Simulation summary

C$_{17}$H$_{15}$ClO$_2$S (#2)
functional: r2SCAN+rVV10 shifted to the HSE06 gap
long-wavelength refractive index: 1.80
clamped-ion dielectric permittivity ε(∞): 3.23
refractive index at a wavelength of 589 nm: 1.85
double refraction at long wavelengths: 0.168
Δn(589 nm): 0.192
Abbe number: 21

CsP5 (Pmc21)
functional: r2SCAN+rVV10
average electron effective mass: 1.10 m₀

AgCl$_4$Cu$_3$ (#121), -1.6% biaxial strain in the (001) plane
functional: HSEsol
lowest zone-centre optic mode frequency (negative when imaginary): 31.31 cm⁻¹

Cs3LaY2S6 (C2/m)
functional: r2SCAN+rVV10
B/G: 1.73
longitudinal acoustic velocity: 4.36 km/s
sound velocity v$_T$ (shear mode): 2.49 km/s
Debye-averaged speed of sound: 2.77 km/s
Debye temperature θ$_D$: 266 K
lower limit of lattice thermal conductivity: 0.54 W/mK